DFT (PBEsol) predicts that intermetallic V$_3$Mn$_6$Al$_2$Ga (Immm) (remark: doubtful) has a conventional cell volume (Z = 2) of 283.4 Å³.
DFT (r2SCAN) predicts that the lithium copper silicide LiCu$_2$Si (Fm-3m) has a cell volume (16 atoms) of 185.3 Å³ and a volume per atom of 11.58 Å³.
DFT (r2SCAN) gives intermetallic NbCoRhZn (F-43m) a volume of the unit cell (16 atoms) of 222.9 Å³.
DFT (r2SCAN) gives intermetallic Ag$_2$CuAl$_3$ (Pm) a cell volume V of 92.72 Å³ and a number of atoms in the cell of 6.
DFT (PBEsol) predicts that intermetallic Ni$_3$Al$_4$ (Cm) has a cell volume of 180.3 Å³, a number of formula units Z of 2 and a volume per atom of 12.88 Å³.
r2SCAN+U predicts that the strontium copper cadmium oxide Sr$_{15}$Cu$_8$CdO$_{24}$ (C2) has a volume of the unit cell of 1377 Å³, a number of formula units Z of 2 and a volume per atom of 14.34 Å³.
SOGGA11 gives intermetallic TiCu$_2$ (Cmcm) a volume of the conventional unit cell (12 atoms) of 171.7 Å³.
r2SCAN+rVV10 predicts that the silver gold iodide AgAu$_2$I$_3$ (P-42$_1$m) has a unit cell volume (Z = 2) of 381.6 Å³ and a volume per atom of 31.80 Å³.
DFT (r2SCAN) gives Ca2AuGa3Al4 (P-4m2) a unit-cell volume of 198.4 Å³ and a number of formula units Z of 1.
DFT (r2SCAN) predicts that intermetallic Ti$_3$Re (Fm-3m) has a unit-cell volume of 255.5 Å³, a number of atoms in the cell of 16 and a volume per atom of 15.97 Å³.
rev-vdW-DF2 gives Mo$_3$S$_2$Se$_4$ (Cm) a cell volume of 351.8 Å³, a number of atoms in the cell of 18 and a volume per atom of 19.55 Å³.
WC gives intermetallic TaMnIrNi (Pmmm) a volume of the conventional unit cell of 53.10 Å³ and a number of formula units Z of 1.
DFT (r2SCAN) gives intermetallic Ni$_4$Cd (I4/m) a unit cell volume of 121.7 Å³ and a number of atoms in the cell of 10.
PET-OMAD-S (machine-learned potential) gives intermetallic Mg$_3$YCu$_4$ (P4/mmm) a cell volume V of 132.5 Å³, a number of atoms in the cell of 8 and a volume per atom of 16.56 Å³.
PET-MAD-S 1.6 (machine-learned potential) predicts that Ba4Sn3Ge9 (Cm) has a unit cell volume of 856.5 Å³, a number of atoms in the cell of 32 and a volume per atom of 26.76 Å³.
DFT (r2SCAN) gives Ti4Ni3Zn2 (C2/m) a unit cell volume (18 atoms) of 246.2 Å³.
DFT (r2SCAN) predicts that K$_2$C$_3$O$_7$ (C2) has a cell volume of 362.9 Å³ and a number of atoms in the cell of 24.
MACE-MPA-0 (machine-learned potential) gives CsRbCu4As2 (Pmm2) a unit-cell volume of 199.6 Å³ and a number of formula units Z of 1.
DFT (PBE) predicts that the tin silicide SnSi$_3$ (P3m1) has a unit cell volume of 95.81 Å³ and a number of formula units Z of 1.
PET-OMat-S (machine-learned potential) gives the rubidium rhenium bromide Rb$_2$ReBr$_6$ (Fm-3m) (remark: not the ground state) a volume of the conventional unit cell (Z = 4) of 1270 Å³ and a volume per atom of 35.29 Å³.
DFT (r2SCAN) gives barium metaniobate (Pmma) a unit-cell volume of 253.9 Å³ and a number of atoms in the cell of 18.
PET-OMAD-S (machine-learned potential) predicts that the aluminum gallium antimonide Al$_2$GaSb$_3$ (Cc) has a unit-cell volume of 694.2 Å³ and a number of formula units Z of 4.
DFT (r2SCAN) predicts that the barium magnesium oxide BaMg$_2$O$_3$ (P-3m1) has a volume of the unit cell (6 atoms) of 76.32 Å³.
HSE06+D3 predicts that the gallium aluminum tin antimonide GaAlSnSb$_2$ (Pnma) has a volume of the unit cell of 579.6 Å³ and a number of formula units Z of 4.